First-principles data

At the r²SCAN level, monoclinic scandium oxide fluoride (P21/c, No. 14) shows a mean Bader atomic volume of scandium of 8.3 Å3, a mean Bader atomic volume of oxygen of 12.9 Å3 and a mean Bader atomic volume of fluorine of 13.1 Å3.
At the r²SCAN level, O5Sb5Tb9 (P4/n, No. 85) shows a mean Bader atomic volume of terbium of 17.2 Å3, a mean Bader atomic volume of antimony of 42.1 Å3 and a mean Bader atomic volume of oxygen of 13.6 Å3.
According to PET-MAD-S 1.6 (machine-learned potential), the (100) AgTi2 surface (I4/mmm, No. 139) (7.3 Å film) has a γ_surf of 2.13 J/m2.
According to r²SCAN with spin–orbit coupling, SrSnS2 (P21/c) has a ni(900 K) of 4.3e+15 per cm³.
At the GGA-PBEsol level, Al2AsSb (I-42d, No. 122) shows a ΔEf of -0.26 eV atom⁻¹.
According to r²SCAN+rVV10, amorphous tantalum titanium oxide (Ta0.61Ti0.39O2.305) (remark: a learned potential made the glass) has a mass density of 6.456 g/cm3, a Young's modulus E of 101.984 GPa, a cation coordination number (mean) of 5.633, an average bond length of 1.952 Å and a ΔEf of -3.114 eV atom⁻¹.
At the SCAN level, Ir3Ge7-type trimolybdenum heptaantimonide shows a spin magnetic moment of Mo of 0.00 μ_B.
At the r²SCAN level, CsO6Se2Tl3 (P-3, No. 147) shows an electron effective mass mn* (density of states) of 4.1 mₑ, an effective conduction band density of states (300 K) of 2.1e+20 per cm³, an E_CB2 − E_CB1 of 0.10 eV, an effective mass (holes) of 0.88 mₑ, a hole density-of-states effective mass of 0.92 mₑ and an effective density of states at the valence band edge at room temperature of 2.2e+19 per cm³.
At the r²SCAN+U level, F6K2Pu (Immm, No. 71) shows a magnetic moment per atom of 0.44 μ_B/atom.
According to r²SCAN+rVV10, Ca2MnO3 (P-3m1, No. 164) has a largest single-site spin moment (m_max) of 4.432 μ_B.
According to r²SCAN, a random solid solution of (GaxSb1−x)2O3 (x = 0.9375) (C2/m, No. 12) has a ΔEf of -1.99 eV atom⁻¹.
According to vdW-DF2, Cl6Cu2V (R3, No. 146) has a magnetic moment per atom of 0.11 μ_B/atom.
At the r²SCAN+rVV10 level, InSbSe (Cm, No. 8) shows an elastic shear modulus of 19.8 GPa, an elastic modulus of 49.6 GPa, a Poisson's ratio of 0.25, a ρ of 5.93 g/cm3, a B of 31.0 GPa and a universal elastic anisotropy index of 1.2.
According to r²SCAN with spin–orbit coupling, electrons in Cd(C2H6OS)2(SCN)2 (P-1) has a Seebeck coefficient (1e+18 cm⁻³ doping, 300 K) of -691 μV/K, a Seebeck coefficient (1e+19 cm⁻³ doping, 300 K) of -493 μV/K, a Seebeck coefficient (1e+20 cm⁻³ doping, 300 K) of -296 μV/K and a Seebeck coefficient (1e+21 cm⁻³ doping, 300 K) of -108 μV/K.
At the r²SCAN level, Hg4ZnSe5 (R3m) shows an elastic shear modulus of 15 GPa and an elastic modulus of 41 GPa.
At the PET-MAD-S 1.6 (machine-learned potential) level, Na5H4F (R-3m) shows a lowest q = 0 optical phonon frequency ν_opt (minus sign if imaginary) of 75.41 cm⁻¹.